- monoclinic Hf1 N4 Zn4 (C2/m): r2SCAN meta-GGA magnetization M 0.0 μB per atom
- orthorhombic Ba1 In2 Si2 (Cmcm): r2SCAN meta-GGA density of states at the Fermi energy 0.19 per eV per atom
- rhombohedral Hg5 S3 Te2 (R3m): DFT (PBEsol) second-order elastic constant C44 11.94 GPa, isotropic Poisson ratio (VRH) 0.370, longitudinal wave speed c_L in a polycrystal 2.965 km/s, aggregate shear-wave velocity V_S 1.345 km/s, Debye temperature from elastic constants 147.3 K
- tetragonal Be1 Hg1 Te2 (I-42d): HSE06 hybrid DFT computed direct gap E_g^dir 1.91 eV